{"formula": "intermetallic LaRh2Ga2", "sg": "P4/nmm", "xc": "ab initio molecular dynamics (r2SCAN, at a learned potential's melting point)", "ΔH_fus (AIMD) [kJ/mol]": 123.5, "solid-to-liquid volumetric change at the melting point [%]": 4.6, "volume per atom of the crystalline phase at the predicted melting temperature (DFT-MD) [Å3/atom]": 19.78, "DFT-MD liquid density ρ_L at the computed T_m [g/cm³]": 7.77, "liquid-phase diffusion constant ⟨D⟩ averaged over all atoms at the computed melting point, from DFT-MD [10⁻⁵ cm²/s]": 1.5, "electronic DOS at E_F of the melt from ab initio molecular dynamics at the calculated melting temperature [per eV and atom]": 0.54}
{"formula": "intermetallic SrInAl", "sg": "C2/m", "xc": "r²SCAN", "energy above the hull (EAH) [meV per atom]": 15, "cohesive energy [eV atom⁻¹]": 3.04, "total DOS at the Fermi energy [per eV per atom]": 0.24, "γ_band [mJ/(mol K²)]": 1.71, "density [g/cm³]": 4.63}
{"formula": "scandium palladium sulfide (Sc3PdS)", "sg": "Cmcm", "xc": "r²SCAN", "energy above the hull (EAH) [meV per atom]": 41, "cohesive energy [eV atom⁻¹]": 5.03, "total DOS at the Fermi energy [per eV per atom]": 0.63, "γ_band [mJ/(mol K²)]": 7.45, "density [g/cm³]": 4.55}
{"formula": "lanthanum rhodium tin phosphide (LaRh2SnP)", "sg": "P4/nmm", "xc": "r²SCAN", "energy above the hull (EAH) [meV per atom]": 21, "cohesive energy [eV atom⁻¹]": 5.32, "total DOS at the Fermi energy [per eV per atom]": 0.38, "γ_band [mJ/(mol K²)]": 4.45, "density [g/cm³]": 8.36, "ΔH_f (incl. SOC) [eV atom⁻¹]": -1.030}
{"formula": "LaPd3S4", "sg": "Pm-3n", "xc": "r²SCAN", "C_v(50 K) [J/(mol K)]": 54.4, "C_v(100 K) [J/(mol K)]": 111.2, "C_v(200 K) [J/(mol K)]": 165.6, "C_v(298 K) [J/(mol K)]": 182.4, "C_v(600 K) [J/(mol K)]": 195.2, "C_v(1000 K) [J/(mol K)]": 197.6}
{"formula": "lithium uranium sulfide (LiUS2)", "sg": "R-3m", "xc": "r²SCAN", "energy above the hull (EAH) [meV per atom]": 41, "cohesive energy [eV atom⁻¹]": 4.98, "total DOS at the Fermi energy [per eV per atom]": 0.09, "γ_band [mJ/(mol K²)]": 0.84, "density [g/cm³]": 6.10, "ΔH_f (incl. SOC) [eV atom⁻¹]": -1.726}
{"formula": "ScPd3", "sg": "P63/mmc", "xc": "r²SCAN", "energy above the hull (EAH) [meV per atom]": 20, "cohesive energy [eV atom⁻¹]": 4.93, "total DOS at the Fermi energy [per eV per atom]": 0.29, "γ_band [mJ/(mol K²)]": 2.76, "density [g/cm³]": 9.57}
{"formula": "copper cadmium aluminum sulfide (CuCdAlS3)", "sg": "Cm", "xc": "GGA-PBEsol", "lowest optical phonon frequency at Γ (imaginary shown as negative) [cm^-1]": 58.65, "orientation-averaged linear thermal expansion coefficient α_L(300 K) [ppm/°C]": 5.689, "average Grüneisen parameter at room temperature": 0.725, "constant-pressure heat capacity at room temperature [J/(mol K)]": 133.62, "entropy at 298.15 K [J/(mol K)]": 183.12}
{"formula": "potassium lithium iridium bromide (KLiIrBr6)", "sg": "P-31c", "xc": "r2SCAN+rVV10", "energy above the hull (EAH) [meV per atom]": 73, "cohesive energy [eV atom⁻¹]": 3.06, "total DOS at the Fermi energy [per eV per atom]": 0.37, "γ_band [mJ/(mol K²)]": 7.74, "density [g/cm³]": 4.41, "ΔH_f (incl. SOC) [eV atom⁻¹]": -0.958}
{"formula": "Sc5PdGa4", "sg": "P4/mmm", "xc": "PBEsol+DMFT", "Sommerfeld coefficient γ [mJ/(mol K²)]": 9.29}
{"formula": "intermetallic Sc6MnRh5", "sg": "Immm", "xc": "r²SCAN", "energy above the hull (EAH) [meV per atom]": 31, "cohesive energy [eV atom⁻¹]": 5.43, "total DOS at the Fermi energy [per eV per atom]": 0.38, "γ_band [mJ/(mol K²)]": 10.8, "density [g/cm³]": 6.83}
{"formula": "intermetallic NbV2Ru3", "sg": "Pmma", "xc": "r²SCAN", "cohesive energy [eV atom⁻¹]": 6.05, "total DOS at the Fermi energy [per eV per atom]": 0.41, "γ_band [mJ/(mol K²)]": 5.76, "density [g/cm³]": 9.62}
{"formula": "α-MoO3", "sg": "Pnma", "expt.": "heat capacity = 74 J/(mol K) (298 K)", "xc": "r2SCAN+rVV10", "C_v(50 K) [J/(mol K)]": 10.4, "C_v(100 K) [J/(mol K)]": 30.4, "C_v(200 K) [J/(mol K)]": 57.6, "C_v(298 K) [J/(mol K)]": 71.6, "C_v(600 K) [J/(mol K)]": 89.6, "C_v(1000 K) [J/(mol K)]": 95.6}
{"formula": "PtAl2 in which lead replaces 3 of 14 aluminum atoms", "xc": "r²SCAN", "remark": "it fails the test of stability", "relative formation volume ΔV_f/V_elements [%]": 5.59, "enthalpy of formation [eV/atom]": -0.732, "E_hull (compound itself excluded from the hull) [eV/atom]": 0.18}
{"formula": "MgPt6Zn5", "sg": "Immm", "xc": "r²SCAN", "energy above the hull (EAH) [meV per atom]": 0.0, "cohesive energy [eV atom⁻¹]": 4.28, "total DOS at the Fermi energy [per eV per atom]": 0.22, "γ_band [mJ/(mol K²)]": 6.2, "density [g/cm³]": 14.69, "ΔH_f (incl. SOC) [eV atom⁻¹]": -0.650}
{"formula": "La2FeAgC", "sg": "P4/mmm", "xc": "r²SCAN", "energy above the hull (EAH) [meV per atom]": 22, "cohesive energy [eV atom⁻¹]": 4.80, "total DOS at the Fermi energy [per eV per atom]": 0.58, "γ_band [mJ/(mol K²)]": 6.85, "density [g/cm³]": 6.87}
{"formula": "Hf3V2C4N", "sg": "R3m", "xc": "PBEsol+DMFT", "Sommerfeld coefficient γ [mJ/(mol K²)]": 8.07}
{"formula": "intermetallic Mg3TaRh4", "sg": "Pmmm", "xc": "r²SCAN", "energy above the hull (EAH) [meV per atom]": 30, "cohesive energy [eV atom⁻¹]": 4.99, "total DOS at the Fermi energy [per eV per atom]": 0.34, "γ_band [mJ/(mol K²)]": 6.32, "density [g/cm³]": 9.14, "ΔH_f (incl. SOC) [eV atom⁻¹]": -0.628}
{"formula": "intermetallic Cr3Al", "sg": "Pm-3n", "xc": "PBEsol+DMFT", "Sommerfeld coefficient γ [mJ/(mol K²)]": 8.440}
{"formula": "CaRuP", "sg": "P4/nmm", "xc": "r²SCAN", "energy above the hull (EAH) [meV per atom]": 65, "cohesive energy [eV atom⁻¹]": 4.84, "total DOS at the Fermi energy [per eV per atom]": 0.68, "γ_band [mJ/(mol K²)]": 4.83, "density [g/cm³]": 5.16}
{"formula": "CmSbSe", "sg": "P4/nmm", "xc": "r2SCAN+rVV10", "energy above the hull (EAH) [meV per atom]": 0.0, "cohesive energy [eV atom⁻¹]": 4.71, "total DOS at the Fermi energy [per eV per atom]": 0.015, "γ_band [×10⁻⁴ k_B/K per atom]": 0.05, "density [g/cm³]": 9.55, "net magnetic moment [μB per formula unit]": 0.00}
{"formula": "strontium nickel phosphide (SrNi2P2)", "sg": "I4/mmm", "case": "(110)-plane biaxial strain: +2.4%, cell clamped out of plane", "xc": "PBEsol+DMFT", "Sommerfeld coefficient γ [mJ/(mol K²)]": 8.410}
{"formula": "CrVO4-type InPO4", "xc": "GGA-PBEsol", "lowest optical phonon frequency at Γ (imaginary shown as negative) [cm^-1]": 86.48, "orientation-averaged linear thermal expansion coefficient α_L(300 K) [ppm/°C]": 5.878, "average Grüneisen parameter at room temperature": 0.678, "constant-pressure heat capacity at room temperature [J/(mol K)]": 101.34, "entropy at 298.15 K [J/(mol K)]": 102.84}
{"formula": "intermetallic Co2NiIn7", "sg": "I4/mmm", "case": "double counting: fixed, bands: pbesol, kelvin: 600", "xc": "PBEsol+DMFT at 600 K with a fixed double counting", "magnetic-ion character at the poorer band edge in DMFT, set to 0 if gapless or if a wide band determines the gap [%]": 0.00, "electronic heat capacity coefficient by DMFT [mJ/(mol K²)]": 26}
{"formula": "ZrSSe", "sg": "Pnma", "xc": "PET-OMAD-S (machine-learned potential)", "lowest optical phonon frequency at Γ (imaginary shown as negative) [cm^-1]": 72.16, "orientation-averaged linear thermal expansion coefficient α_L(300 K) [ppm/°C]": 10.87, "average Grüneisen parameter at room temperature": 1.360, "constant-pressure heat capacity at room temperature [J/(mol K)]": 70.38, "entropy at 298.15 K [J/(mol K)]": 93.99}
{"formula": "intermetallic Ru5Co", "sg": "P4/mmm", "xc": "PBEsol+DMFT", "Sommerfeld coefficient γ [mJ/(mol K²)]": 23.748}
{"formula": "barium calcium platinum arsenide (BaCaPtAs2)", "sg": "Cmc21", "xc": "PET-MAD, harmonic, on a structure that the potential relaxed and DFT didn't", "upper-to-lower edge frequency ratio of the lowest phonon band gap (machine-learning potential, 1 if no gap)": 1, "E_ZP (ML potential) [meV per atom]": 23.4, "vibrational entropy at 298 K from a machine-learning potential [J/(mol K)]": 202.0}
{"formula": "lithium copper uranium selenide (Li3CuU2Se6)", "sg": "P-1", "xc": "r²SCAN", "energy above the hull (EAH) [meV per atom]": 33, "cohesive energy [eV atom⁻¹]": 4.23, "total DOS at the Fermi energy [per eV per atom]": 0.18, "γ_band [mJ/(mol K²)]": 5.2, "density [g/cm³]": 6.10, "ΔH_f (incl. SOC) [eV atom⁻¹]": -1.341}
{"formula": "thulium telluride (TmTe3)", "sg": "Cmcm", "xc": "r2SCAN+rVV10", "remark": "4f levels left out", "energy above the hull (EAH) [meV per atom]": 3, "total DOS at the Fermi energy [per eV per atom]": 0.20, "γ_band [mJ/(mol K²)]": 1.84, "density [g/cm³]": 7.83, "ΔH_f (incl. SOC) [eV atom⁻¹]": -1.007}
{"formula": "KBS2", "sg": "R-3c", "xc": "r²SCAN", "C_v(50 K) [J/(mol K)]": 29.6, "C_v(100 K) [J/(mol K)]": 50.4, "C_v(200 K) [J/(mol K)]": 69.6, "C_v(298 K) [J/(mol K)]": 79.6, "C_v(600 K) [J/(mol K)]": 92.4, "C_v(1000 K) [J/(mol K)]": 96.8}
{"formula": "intermetallic Sc8MnAl2", "sg": "Immm", "xc": "r²SCAN", "energy above the hull (EAH) [meV per atom]": 79, "cohesive energy [eV atom⁻¹]": 4.03, "total DOS at the Fermi energy [per eV per atom]": 0.77, "γ_band [mJ/(mol K²)]": 19.9, "density [g/cm³]": 3.25}
{"formula": "calcium bismuth vanadium oxide (Ca2BiVO6)", "sg": "Cmc21", "xc": "r²SCAN", "C_v(50 K) [J/(mol K)]": 37, "C_v(100 K) [J/(mol K)]": 92, "C_v(200 K) [J/(mol K)]": 161, "C_v(298 K) [J/(mol K)]": 195, "C_v(600 K) [J/(mol K)]": 232, "C_v(1000 K) [J/(mol K)]": 243}